Computed values

tetragonal Ti5Si4(101) on a cubic Li3Sb(110) substrate
functional: r2SCAN+rVV10
smallest cross-interface atomic separation: 2.41 Å
interface dipole Δ: 1.04 eV

N8 P4 Pb1 Sn1 (R3m, rhombohedral)
functional: r2SCAN+rVV10
bulk modulus B0: 88 GPa

MoPt2-type WPt2
functional: DFT (r2SCAN)
fully quasi-harmonic mean linear thermal expansivity at room temperature computed with r2SCAN: 8.5 10⁻⁶/K
degree of cancellation of the positive thermal expansivity contribution by negative-γ phonon modes at room temperature (r2SCAN meta-GGA): 0.00 %

Ga1 Mn1 (P213, cubic), under 15 GPa
functional: DFT (r2SCAN)
magnetic moment per atom: 1.5 Bohr magnetons per atom

Cr1 Ni1 Pt6 (P4/mmm, tetragonal)
functional: DFT (r2SCAN)
Cr 3d contribution to N(EF) in states per eV per Cr atom: 1.22
Ni 3d contribution to N(EF) in states per eV per Ni atom: 1.85
Pt 5d contribution to N(EF) in states per eV per Pt atom: 1.06

tetragonal AgInSe2, p-type conduction
functional: HSE06+SOC
maximum PF/τ at room temperature with a Seebeck coefficient of at least 100 μV/K in magnitude: 6.0 ×10¹⁰ W/(m K² s)
maximum PF/τ at 600 K with a Seebeck coefficient of at least 100 μV/K in magnitude: 25 ×10¹⁰ W/(m K² s)

F1 Se1 U1 (P-6m2, hexagonal)
functional: DFT (r2SCAN)
saturation magnetic polarisation Js: 0.57 T
spin polarization at the Fermi level: 84 %

Mo2 Nb1 V2 (R-3m, rhombohedral)
functional: DFT (r2SCAN)
ħω_p (intraband, unscreened): 5.28 eV
lowest principal unscreened plasma frequency: 5.22 eV
lowest plasmon energy: 11.08 eV
Q_LSP (−ε′/ε″) at 633 nm: 0.11
αs (opaque sample): 33 %
daylight transmission at 10 nm thickness: 15 %

Co1 P1 Zr2 (Amm2, orthorhombic)
functional: DFT (r2SCAN)
Zr 4d orbital occupancy per atom: 3.1
mean energy of the filled zirconium 4d states measured from the Fermi level: -2.40 eV
Co 3d orbital occupancy per atom: 7.8
mean energy of the filled cobalt 3d states measured from the Fermi level: -2.33 eV
P 3p orbital occupancy per atom: 3.8
mean energy of the filled phosphorus 3p states measured from the Fermi level: -4.52 eV

AuAlSe2 (P21/m)
functional: hybrid DFT (HSE06)
theoretical VBM–CBM gap: 0.0 eV

Bi1 Sc1 Se3 (R3m, rhombohedral)
functional: r2SCAN+rVV10 and r2SCAN
peak electromechanical coupling k² of the shear thickness mode: 5.0 %
thin-film piezo coefficient e31f (max.): 0.79 C/m²
maximum harvesting FOM (e31,f)²/(ε_0ε_r): 2.0 GPa

CuAu-ordered Ga2AsP, Ga vacancy diffusion, ion charge: 3, path: the easiest
functional: r2SCAN on a learned potential's paths
diffusion energy barrier: 1.94 eV